1. Pt2In (P63/mmc): DFT (r2SCAN) density of states within about 0.2 eV of the Fermi level 0.269 states/eV per atom
2. Nb2NiRh (P4/mmm): DFT (r2SCAN) interband ε2 (3 eV) 19, interband ε2 (5 eV) 13
3. TaRhGe (F-43m), temp. 300 K: DFT (r2SCAN) cubic forces at classical thermal displacements percent of harmonic 12, four phonon percent of heat carrying phonons scattering 2, tunnelling percent of conductivity 1
4. SrAuAs (P63/mmc): DFT (r2SCAN) quadrupole coupling size (As) 123 MHz, highest NQR line (As) 61.4 MHz
5. La6IrP2S3 (C2/m): r2SCAN+rVV10 states at the Fermi level 0.46 per eV per atom
6. Mg3HfPd12 (P4/mmm): DFT (r2SCAN) interband ε2 (3 eV) 12, interband ε2 (5 eV) 5.6
7. CuCoMn4S8 (F-43m): DFT (r2SCAN) electrons per atom (filled shells, S 3p) 4.8, band centre from the Fermi level (filled shells, S 3p) -3.88 eV
8. C11H13ClN2O2 (P21): r2SCAN+rVV10 nearest neighbours (H–O) 1.00 Å, nearest neighbours (H–N) 1.01 Å, nearest neighbours (C–H) 1.08 Å, nearest neighbours (C–O) 1.21 Å, nearest neighbours (C–N) 1.37 Å, nearest neighbours (C–C) 1.38 Å
9. In31MoTe16S32 (Cm): r2SCAN+rVV10 formation energy -0.59 eV/atom
10. PrNdO2S (P3m1): DFT (r2SCAN) (remark: 4f levels left out) energy above hull 1 meV/atom, density 6.12 g/cm³
11. monoclinic HfO2 (P21/c), strontium-lutetium pair (Sr_{Hf}–Lu_{Hf}): DFT (r2SCAN) lowest energy found relative to the nearest pair (charge -3, 4.54 Å apart) -0.12 eV
12. Mg2GeO4 (Fd-3m): PET-MAD-S 1.6 (machine-learned potential) mean lattice thermal conductivity at 300 K 32.04 W/(m K), mean lattice thermal conductivity at 300 K with a single isotope of each element 33.47 W/(m K)
13. Nb3MoN6 (P21/m): DFT (r2SCAN) density 7.74 g/cm³, cohesive energy 6.35 eV/atom, states at Fermi level 0.116 per eV per atom
14. Ruddlesden-Popper Ba2SnO4: hybrid DFT (HSE06) complexity factor of the electrons in HSE06 1, electron mass in HSE06, in the lightest direction 0.38 mₑ, electron mass in HSE06, in the heaviest direction 0.40 mₑ, least vertical distance from the electrons' band to the next, near its edge, in HSE06 1.28 eV, assured complexity factor of the electrons in HSE06 1, assured density-of-states mass of the electrons in HSE06 0.38 mₑ
15. GeSb4S7 (P-3m1): HSE06+D3 formation energy -0.22 eV/atom
16. Lu3AlO6 (R-3), (10-11) face, terminated by half a layer of Lu over O: DFT (r2SCAN) mean surface energy 1.55 J/m², filled surface states above valence top 0.68 eV, empty surface states below conduction bottom 1.29 eV, mean tensile surface stress averaged over directions 1.7 N/m
17. Zr2TiZn (P42/mmc): DFT (PBEsol) lowest optical phonon at the zone centre (negative if imaginary) 106.2 cm⁻¹, resistivity from phonons at 300 K (in the basal plane) 42.66 μΩ cm, resistivity from phonons at 300 K (along c) 50.31 μΩ cm, electron-phonon coupling constant λ 0.512, electrons' mean free path at 300 K 4.297 nm
18. RbCrS2O8 (P-3): DFT (r2SCAN) (remark: doubtful) hole mass (harmonic mean over directions) 7.821 m_e
19. K3AgF6 (P21/c): r2SCAN shifted to the HSE06 gap refractive index at 589 nm (at 6° from c) 1.59, refractive index at 589 nm (nearly perpendicular to the bc plane) 1.60, refractive index at 589 nm (along b) 1.60
20. Lu3Au3Sb4 (I-43d), temperature: 600, doping: 19: a constant relaxation time in r2SCAN Seebeck coefficient with 10¹⁹ electrons per cm³ at 600 K from the bands alone -384 μV/K, Seebeck coefficient with 10¹⁹ holes per cm³ at 600 K from the bands alone 531 μV/K
21. K2LiBi (Cmcm): r2SCAN+rVV10 shifted to the HSE06 gap refractive index at long wavelengths 2.70, electronic permittivity 7.29, refractive index at 589 nm 3.68, birefringence at long wavelengths 0.100, birefringence at 589 nm 0.310, onset of direct absorption at 1 per μm 1.11 eV
22. Sr2PtO4 (I41/acd): DFT (r2SCAN) calculated band gap 0.92 eV
23. La4Ni2Ag3 (P2/m): DFT (r2SCAN) elastic constant (C46) -3.1 GPa
24. Ni2Pd5 (C2/c): DFT (r2SCAN) field gradient Vzz (Ni) -2.53 ×10²¹ V/m², field gradient's asymmetry (Ni) 0.10, quadrupole coupling size (Ni) 9.90 MHz, highest NQR line (Ni) 4.96 MHz